Calculated properties

| Compound | Space group | System | Functional | Result |
|---|---|---|---|---|
| Na2FeOsO6 | C2/m | - | HSE | calculated energy gap for one spin direction 2.30 eV |
| MnInF3 | P-1 | - | r²SCAN+U+rVV10 | stiffness coefficient c45 -2.0 GPa; stiffness coefficient c46 -1.1 GPa; stiffness coefficient c56 2.6 GPa |
| strontium pyroniobate (Sr2Nb2O7) | C2/m | holes | HSE06 + SOC | Seebeck coefficient α for a doping density of 1e+18/cm³ at 900 K 808 μV K⁻¹; Seebeck coefficient α for a doping density of 1e+19/cm³ at 900 K 609 μV K⁻¹; Seebeck coefficient α for a doping density of 1e+20/cm³ at 900 K 412 μV K⁻¹; Seebeck coefficient α for a doping density of 1e+21/cm³ at 900 K 224 μV K⁻¹ |
| TiCr3Al2C2 | P3m1 | - | r²SCAN + SOC | Ti orbital moment for magnetization along [0.50 1 0.12] -0.004 μB |